When Mg2TeSe (R3m) is calculated with Boltzmann equation in r2SCAN+rVV10, the share of the lattice thermal conductivity that is tunnelling between modes at 300 K by the Boltzmann equation in r2SCAN is 1.00 %, the ratio of the best direction's lattice thermal conductivity to the worst's at 300 K by the Boltzmann equation in r2SCAN is 1.26, the lattice thermal conductivity in its worst direction at 300 K by the Boltzmann equation in r2SCAN is 10.39 W/(m K), the mean width of the phonons, as a share of their frequency, at 300 K by the Boltzmann equation in r2SCAN is 0.80 % and the mean lattice thermal conductivity at 300 K by the Boltzmann equation in r2SCAN is 12.20 W/(m K). We ran r2SCAN+rVV10 on SrCa2SnS4 (P2/m) and found that its gap slope with pressure is -91.5 meV/GPa, its calculated gap slope with log volume is 5.52 eV, its calculated least direct gap slope with log volume is 1.01 eV and its hydrostatic bulk modulus is 60.3 GPa. When AgNpTiO6 (P-31c) is calculated with r²SCAN, the electron mass (in the ab plane) is 17 m_e and the electron mass (along c) is 26 m_e. We ran vdW-DF2 on CdPbAs2 (P-4m2) (remark: without LO-TO splitting) and found that its top optical phonon is 164 cm⁻¹. We ran r²SCAN on Rb2ThMo3O12 (C2/c) and found that its field gradient Vzz (Rb) is 3.15 ×10²¹ V/m², its field gradient's asymmetry (Rb) is 0.75, its quadrupole coupling size (Rb) is 10.2 MHz, its highest NQR line (Rb) is 5.54 MHz, its field gradient Vzz (Th) is 16.1 ×10²¹ V/m² and its field gradient's asymmetry (Th) is 0.97. When SrMgS2O8 (R-3) (on the lattice of BaMgS2O8) is calculated with r2SCAN+D3(BJ), the calculated band gap is 6.66 eV. When the hexagonal Zr3Al3C5(0001)/cubic HfRu(111) interface is calculated with r2SCAN+rVV10, the work of separation is 3.36 J/m², the shortest distance across is 1.92 Å and the contact potential is 0.561 eV. When La4Sb3As (Cmmm) is calculated with HSE06, the calculated band gap with spin-orbit coupling is 0.00 eV.